Simulation summary

Task: estimate the r2SCAN result for HoVO4 (space group P4/nbm) (remark: 4f moments left out).
Answer: magnetic moment per formula unit 0.00 μB

Task: estimate the r2SCAN result for B$_3$Co$_2$W (space group P2$_1$/m, No. 11) (remark: the magnetic order is undecided).
Answer: magnetic moment per formula unit 0.00 μB

Task: estimate the r2SCAN result for BeRu$_4$SiTi$_2$ (space group I4$_1$/amd, No. 141).
Answer: magnetic moment per formula unit 0.00 μB

Q: What does HSE06 give for VAu5 (space group P2/m)?
A: The magnetic moment per formula unit is 0.00 μB.

Task: estimate the r2SCAN result for MgS$_4$Tb$_2$ (space group Pbam, No. 55) (remark: 4f moments left out).
Answer: magnetic moment per formula unit 0.00 μB

Q: What does LDA give for CoH$_6$V$_2$Y (space group Amm2, No. 38) (remark: another spin order may be lower)?
A: The magnetic moment per formula unit is 0.76 μB.

Task: estimate the r2SCAN result for HfZrC (space group Imma).
Answer: magnetic moment per formula unit 0.00 μB

Task: estimate the r2SCAN result for HfTe (space group P4/nmm).
Answer: magnetic moment per formula unit 0.00 μB

Task: estimate the r2SCAN+rVV10 result for C$_6$Sr$_2$Th (space group P2$_1$/c, No. 14).
Answer: magnetic moment per formula unit 0.00 μB

Task: estimate the PBE result for F$_4$STb$_2$ (space group R$\bar{3}$m, No. 166) (remark: 4f moments left out).
Answer: magnetic moment per formula unit 0.00 μB

Q: What does HSE06 give for Cu$_8$V (space group I4/mmm, No. 139) (remark: not the ground state)?
A: The magnetic moment per formula unit is 3.09 μB.

Q: What does r2SCAN+rVV10 give for FeZn12 (space group Im-3) (remark: another spin order may be lower)?
A: The magnetic moment per formula unit is 2.46 μB.